Computed values

- ZrV₂SnSe₈ (space group P3̄m1), collinear AFM, moments changing sign from one (0001) plane to the next: r2SCAN+D3(BJ) theoretical bandgap energy 0.0 eV